Ir2Ni5Co (Pbam)
functional: DFT (r2SCAN)
Co 3d projected DOS at the Fermi level (states/eV per Co atom): 0.66
Ni 3d projected DOS at the Fermi level (states/eV per Ni atom): 0.91
Ir 5d projected DOS at the Fermi level (states/eV per Ir atom): 1.03

Sr2SnGeSe5 (Cmc21)
functional: r2SCAN+rVV10
Sr 4d projected DOS at the Fermi level (states/eV per Sr atom): 0.035
Sn 5s projected DOS at the Fermi level (states/eV per Sn atom): 0.30
Sn 5p projected DOS at the Fermi level (states/eV per Sn atom): 0.073
Ge 4s projected DOS at the Fermi level (states/eV per Ge atom): 0.054
Ge 4p projected DOS at the Fermi level (states/eV per Ge atom): 0.078
Se 4p projected DOS at the Fermi level (states/eV per Se atom): 0.17

Fe2NiKCl8 (C2/m)
functional: r2SCAN+U+rVV10
Ni 3d projected DOS at the Fermi level (states/eV per Ni atom): 0.030
Fe 3d projected DOS at the Fermi level (states/eV per Fe atom): 2.82
Cl 3p projected DOS at the Fermi level (states/eV per Cl atom): 0.20

Sn11La5 (Immm)
functional: DFT (r2SCAN)
La 5d projected DOS at the Fermi level (states/eV per La atom): 0.54
La 4f projected DOS at the Fermi level (states/eV per La atom): 0.081
Sn 5s projected DOS at the Fermi level (states/eV per Sn atom): 0.035
Sn 5p projected DOS at the Fermi level (states/eV per Sn atom): 0.35

Zr2Se3 (C2/m)
functional: DFT (r2SCAN)
Zr 4d projected DOS at the Fermi level (states/eV per Zr atom): 1.03
Se 4p projected DOS at the Fermi level (states/eV per Se atom): 0.12

Mo2Ni (I4/mmm)
functional: DFT (r2SCAN)
Mo 4d projected DOS at the Fermi level (states/eV per Mo atom): 0.76
Ni 3d projected DOS at the Fermi level (states/eV per Ni atom): 0.68

SnAl3Au4Ca2 (P-4m2)
functional: DFT (r2SCAN)
Ca 3d projected DOS at the Fermi level (states/eV per Ca atom): 0.40
Au 5d projected DOS at the Fermi level (states/eV per Au atom): 0.093
Al 3p projected DOS at the Fermi level (states/eV per Al atom): 0.51
Sn 5s projected DOS at the Fermi level (states/eV per Sn atom): 0.038
Sn 5p projected DOS at the Fermi level (states/eV per Sn atom): 0.29

NiNbGe2 (P4/nmm)
functional: DFT (r2SCAN)
Nb 4d projected DOS at the Fermi level (states/eV per Nb atom): 0.70
Ni 3d projected DOS at the Fermi level (states/eV per Ni atom): 0.53
Ge 4s projected DOS at the Fermi level (states/eV per Ge atom): 0.007
Ge 4p projected DOS at the Fermi level (states/eV per Ge atom): 0.10